{"formula": "stannite Cu2MnSnS4", "sg": "I-42m", "case": "Mn 2p3/2 core level", "xc": "HSE06", "EB measured from E_VBM [eV]": 638.34}
{"formula": "InGa7Sb8", "sg": "F-43m", "case": "Ga 2p core level, reference: gallium, in space group 64", "xc": "r2SCAN", "EB measured from E_VBM [eV]": 1116.85, "BE shift [eV]": 0.45, "initial-state CLS [eV]": 0.06, "final-state contribution to the core-level shift [eV]": 0.40}
{"formula": "Zn2SiO4", "sg": "I-42d", "case": "Si 2p3/2 core level", "xc": "HSE06", "EB measured from E_VBM [eV]": 98.36}
{"formula": "zinc-blende aluminum arsenide", "sg": "F4̄3m", "case": "As 3d core electrons, reference: arsenic, in space group 166", "xc": "r2SCAN", "EB measured from E_VBM [eV]": 39.87, "BE shift [eV]": -1.83, "initial-state CLS [eV]": -2.41, "final-state contribution to the core-level shift [eV]": 0.58}